Crystal, Theory, Remark, Result
non-crystalline Fe₆₃Cr₂₇B₁₀, r2SCAN meta-GGA, a learned potential made the glass, specific heat capacity in the harmonic approximation at 100 K 0.250 J/(g K); specific heat capacity in the harmonic approximation at 150 K 0.344 J/(g K); specific heat capacity in the harmonic approximation at 200 K 0.395 J/(g K); specific heat capacity in the harmonic approximation at 250 K 0.425 J/(g K); specific heat capacity in the harmonic approximation at 300 K 0.444 J/(g K); specific heat capacity in the harmonic approximation at 400 K 0.465 J/(g K)
56.2Ta₂O₅·43.8BaO glass, r2SCAN+rVV10, a learned potential made the glass, specific heat capacity in the harmonic approximation at 100 K 0.140 J/(g K); specific heat capacity in the harmonic approximation at 150 K 0.194 J/(g K); specific heat capacity in the harmonic approximation at 200 K 0.235 J/(g K); specific heat capacity in the harmonic approximation at 250 K 0.266 J/(g K); specific heat capacity in the harmonic approximation at 300 K 0.289 J/(g K); specific heat capacity in the harmonic approximation at 400 K 0.320 J/(g K)
51.5Nb₂O₅·48.5TiO₂ glass, r2SCAN+rVV10, a learned potential made the glass, specific heat capacity in the harmonic approximation at 100 K 0.211 J/(g K); specific heat capacity in the harmonic approximation at 150 K 0.326 J/(g K); specific heat capacity in the harmonic approximation at 200 K 0.414 J/(g K); specific heat capacity in the harmonic approximation at 250 K 0.480 J/(g K); specific heat capacity in the harmonic approximation at 300 K 0.530 J/(g K); specific heat capacity in the harmonic approximation at 400 K 0.595 J/(g K)
18.3Ta₂O₅·81.7TeO₂ glass, r2SCAN+rVV10, a learned potential made the glass, specific heat capacity in the harmonic approximation at 500 K 0.394 J/(g K); specific heat capacity in the harmonic approximation at 600 K 0.407 J/(g K)
Ge₃₁As₈Sb₂₃Te₃₈ glass, r2SCAN+rVV10, a learned potential made the glass, specific heat capacity in the harmonic approximation at 500 K 0.235 J/(g K); specific heat capacity in the harmonic approximation at 600 K 0.235 J/(g K)
non-crystalline Co₇₃Zr₁₅Ni₁₂, r2SCAN meta-GGA, a learned potential made the glass; some cells are partly ordered, specific heat capacity in the harmonic approximation at 100 K 0.229 J/(g K); specific heat capacity in the harmonic approximation at 150 K 0.300 J/(g K); specific heat capacity in the harmonic approximation at 200 K 0.335 J/(g K); specific heat capacity in the harmonic approximation at 250 K 0.353 J/(g K); specific heat capacity in the harmonic approximation at 300 K 0.364 J/(g K); specific heat capacity in the harmonic approximation at 400 K 0.375 J/(g K)
amorphous Zn69W19Ge12 oxide, r2SCAN+rVV10, a learned potential made the glass, specific heat capacity in the harmonic approximation at 100 K 0.205 J/(g K); specific heat capacity in the harmonic approximation at 150 K 0.286 J/(g K); specific heat capacity in the harmonic approximation at 200 K 0.345 J/(g K); specific heat capacity in the harmonic approximation at 250 K 0.390 J/(g K); specific heat capacity in the harmonic approximation at 300 K 0.423 J/(g K); specific heat capacity in the harmonic approximation at 400 K 0.467 J/(g K)
Ag₇Sb₄₃Se₅₀ glass, r2SCAN+rVV10, a learned potential made the glass, specific heat capacity in the harmonic approximation at 500 K 0.248 J/(g K); specific heat capacity in the harmonic approximation at 600 K 0.249 J/(g K)
64.6SiO₂·29.6MgO·5.8Al₂O₃ glass, r2SCAN+rVV10, a learned potential made the glass, specific heat capacity in the harmonic approximation at 100 K 0.270 J/(g K); specific heat capacity in the harmonic approximation at 150 K 0.436 J/(g K); specific heat capacity in the harmonic approximation at 200 K 0.574 J/(g K); specific heat capacity in the harmonic approximation at 250 K 0.687 J/(g K); specific heat capacity in the harmonic approximation at 300 K 0.779 J/(g K); specific heat capacity in the harmonic approximation at 400 K 0.914 J/(g K)
Si₂₉As₃₈Se₃₃ glass, r2SCAN+rVV10, a learned potential made the glass, specific heat capacity in the harmonic approximation at 500 K 0.382 J/(g K); specific heat capacity in the harmonic approximation at 600 K 0.387 J/(g K)
As₄₃Te₃₂Se₂₅ glass, r2SCAN+rVV10, a learned potential made the glass, specific heat capacity in the harmonic approximation at 500 K 0.265 J/(g K); specific heat capacity in the harmonic approximation at 600 K 0.266 J/(g K)
Si₀.₆₂Mg₀.₁₇Y₀.₁₁Al₀.₁O₀.₅₉₃N₀.₇₅₅ glass, r2SCAN+rVV10, a learned potential made the glass, specific heat capacity in the harmonic approximation at 500 K 0.874 J/(g K); specific heat capacity in the harmonic approximation at 600 K 0.928 J/(g K)
Al₀.₈Mg₀.₂O₁.₂₁₉N₀.₁₂₁ glass, r2SCAN+rVV10, a learned potential made the glass, specific heat capacity in the harmonic approximation at 100 K 0.237 J/(g K); specific heat capacity in the harmonic approximation at 150 K 0.415 J/(g K); specific heat capacity in the harmonic approximation at 200 K 0.572 J/(g K); specific heat capacity in the harmonic approximation at 250 K 0.700 J/(g K); specific heat capacity in the harmonic approximation at 300 K 0.802 J/(g K); specific heat capacity in the harmonic approximation at 400 K 0.941 J/(g K)
62.8HfO₂·30.9TiO₂·6.4Y₂O₃ glass, r2SCAN+rVV10, a learned potential made the glass, specific heat capacity in the harmonic approximation at 100 K 0.136 J/(g K); specific heat capacity in the harmonic approximation at 150 K 0.209 J/(g K); specific heat capacity in the harmonic approximation at 200 K 0.266 J/(g K); specific heat capacity in the harmonic approximation at 250 K 0.310 J/(g K); specific heat capacity in the harmonic approximation at 300 K 0.342 J/(g K); specific heat capacity in the harmonic approximation at 400 K 0.382 J/(g K)
non-crystalline Co₆₅Si₁₅B₂₀, r2SCAN meta-GGA, a learned potential made the glass, specific heat capacity in the harmonic approximation at 100 K 0.220 J/(g K); specific heat capacity in the harmonic approximation at 150 K 0.327 J/(g K); specific heat capacity in the harmonic approximation at 200 K 0.396 J/(g K); specific heat capacity in the harmonic approximation at 250 K 0.440 J/(g K); specific heat capacity in the harmonic approximation at 300 K 0.470 J/(g K); specific heat capacity in the harmonic approximation at 400 K 0.504 J/(g K)
Sn₁₁As₁₄Te₇₅ glass, r2SCAN+rVV10, a learned potential made the glass, specific heat capacity in the harmonic approximation at 100 K 0.175 J/(g K); specific heat capacity in the harmonic approximation at 150 K 0.192 J/(g K); specific heat capacity in the harmonic approximation at 200 K 0.199 J/(g K); specific heat capacity in the harmonic approximation at 250 K 0.202 J/(g K); specific heat capacity in the harmonic approximation at 300 K 0.204 J/(g K); specific heat capacity in the harmonic approximation at 400 K 0.206 J/(g K)